First-principles data

* MnHgCsCl5 (space group Imma): r2SCAN+rVV10 conventional cell volume (Z = 4) 885.4 Å³
* ZnHg2CdTe4 (space group R3m): PBEsol conventional cell volume (hexagonal axes, 24 atoms) 785.8 Å³, volume per atom 32.74 Å³
* AgGaTe2 (space group I-42d): MACE-MPA-0 (machine-learned potential) conventional cell volume 508.4 Å³, number of atoms in the cell 16
* Cu2USr2S5 (space group C2/m): PBEsol conventional cell volume 413.4 Å³, number of formula units Z 2
* VCu2O5 (space group P-1): r2SCAN conventional cell volume 175.4 Å³, number of atoms in the cell 16
* SnCaBa (space group Pnma): PBEsol conventional cell volume 438.9 Å³, number of formula units Z 4, volume per atom 36.58 Å³
* NiPdCoFe3 (space group Amm2): PBEsol conventional cell volume 139.5 Å³, number of formula units Z 2
* Co3La2 (space group Cmce): PBEsol conventional cell volume (20 atoms) 361.7 Å³
* B2NAs (space group P-6m2): GFN1-xTB (tight binding) (remark: doubtful: it relaxed to a cell whose proportions differ from the given one's by over 8%) conventional cell volume (Z = 1) 49.25 Å³
* antifluorite Li2Se: PBE conventional cell volume 218.4 Å³, number of atoms in the cell 12
* MgZnGaPN4 (space group Pc): r2SCAN conventional cell volume 172.6 Å³, number of atoms in the cell 16
* ilmenite NbLiO3: PET-OMat-S (machine-learned potential) conventional cell volume (hexagonal axes, Z = 6) 348.5 Å³, volume per atom 11.62 Å³
* Zn4S2SeTe (space group I-42m): r2SCAN conventional cell volume (16 atoms) 358.7 Å³
* CuPbF6 (space group P-1): r2SCAN conventional cell volume (Z = 1) 110.4 Å³, volume per atom 13.80 Å³
* thenardite (Na2SO4) (space group Fddd): r2SCAN+rVV10 conventional cell volume (56 atoms) 679.8 Å³
* SnAlFe6C2 (space group Fm-3m): MACE-MPA-0 (machine-learned potential) conventional cell volume (Z = 4) 444.0 Å³